We ran HSE03+SOC on rhombohedral Hf-Li-Cu-Zn compound HfLi3CuZn (R3m) and found that its calculated E_gap is 0.00 eV. When orthorhombic Br2F2Fe (Cmmm) is calculated with HSE, the calculated E_gap is 0.00 eV. When monoclinic thallium calcium niobium oxide Tl2CaNb2O7 (C2/m) is calculated with HSE, the calculated E_gap is 2.46 eV. We ran HSE on the (010) surface of BaSI (C2/m) (9.5 Å film) and found that its calculated E_gap is 2.58 eV. When Ge2OF5 (C2) is calculated with r2SCAN+rVV10, the calculated E_gap is 0.00 eV. We ran HSE on tetragonal potassium uranium molybdenum oxide K2UMoO6 (I4/mmm) and found that its calculated E_gap is 1.24 eV. We ran rev-vdW-DF2 on cubic V-Ru-Co compound V6RuCo (Pm-3) and found that its calculated E_gap is 0.00 eV. We ran r²SCAN on monoclinic Y-Sc-Zn compound Y6ScZn2 (C2/m) and found that its calculated E_gap is 0.00 eV.